First-principles data

When LiY2Ti2O5S2 (Immm) is calculated with r2SCAN meta-GGA, the magnitude of CQ(S) is 3.40 MHz and the frequency of the uppermost S NQR line is 1.71 MHz.
When Pb2GeSbS5 (Cmc21) is calculated with r2SCAN+rVV10, the magnitude of CQ(Sb) is 199 MHz and the frequency of the uppermost Sb NQR line is 56.6 MHz.
We ran r2SCAN meta-GGA on Ba2Pt4CuZn3 (P-4m2) and found that its magnitude of CQ(Cu) is 1.86 MHz and its frequency of the uppermost Cu NQR line is 0.928 MHz.
We ran r2SCAN+rVV10 on C17H13ClN2O (P-1) and found that its magnitude of CQ(Cl) is 68.9 MHz and its frequency of the uppermost Cl NQR line is 34.5 MHz.
When GaV2Te4 (C2/m) is calculated with r2SCAN+rVV10, the magnitude of CQ(V) is 2.43 MHz and the frequency of the uppermost V NQR line is 0.466 MHz.
When SrLaAgZn (P4mm) is calculated with r2SCAN meta-GGA, the magnitude of CQ(Zn) is 1.11 MHz and the frequency of the uppermost Zn NQR line is 0.332 MHz.
We ran r2SCAN meta-GGA on NaGa(SeO3)2 (Pnma) and found that its magnitude of CQ(Ga) is 10.7 MHz and its frequency of the uppermost Ga NQR line is 5.35 MHz.
We ran r2SCAN meta-GGA on SrCa2SiO (P4/mmm) and found that its magnitude of CQ(O) is 1.08 MHz and its frequency of the uppermost O NQR line is 0.325 MHz.
When ScMg2Ag8 (C2/m) is calculated with r2SCAN meta-GGA, the magnitude of CQ(Mg) is 1.85 MHz and the frequency of the uppermost Mg NQR line is 0.528 MHz.
When La2MgPd4Al3 (P-4m2) is calculated with r2SCAN meta-GGA, the magnitude of CQ(Mg) is 4.96 MHz and the frequency of the uppermost Mg NQR line is 1.49 MHz.
We ran r2SCAN+rVV10 on CaAl2Br8 (C2/c) and found that its magnitude of CQ(Al) is 4.93 MHz and its frequency of the uppermost Al NQR line is 1.47 MHz.
When LuCo(CO3)2 (R-3) is calculated with r2SCAN+U, the magnitude of CQ(Co) is 0.153 MHz, the frequency of the uppermost Co NQR line is 0.031 MHz, the Vzz at the C nucleus is 2.74 ×10²¹ V/m², the EFG asymmetry parameter η at the C site is 0.00, the Vzz at the O nucleus is 12.2 ×10²¹ V/m² and the EFG asymmetry parameter η at the O site is 0.89.
When Sc3Ru2RhGa3 (P-62m) is calculated with r2SCAN meta-GGA, the magnitude of CQ(Ga) is 22.4 MHz and the frequency of the uppermost Ga NQR line is 11.2 MHz.
We ran r2SCAN meta-GGA on BaMgAg2In2 (P-3m1) and found that its magnitude of CQ(In) is 105 MHz and its frequency of the uppermost In NQR line is 17.6 MHz.
When TiCu6Zn (C2/m) is calculated with r2SCAN meta-GGA, the magnitude of CQ(Zn) is 5.30 MHz and the frequency of the uppermost Zn NQR line is 1.47 MHz.
We ran r2SCAN meta-GGA on Ti4AlBi2 (I4/mcm) and found that its magnitude of CQ(Al) is 2.82 MHz, its frequency of the uppermost Al NQR line is 0.846 MHz, its Vzz at the Bi nucleus is -9.46 ×10²¹ V/m², its EFG asymmetry parameter η at the Bi site is 0.93, its magnitude of CQ(Bi) is 96.5 MHz and its frequency of the uppermost Bi NQR line is 14.9 MHz.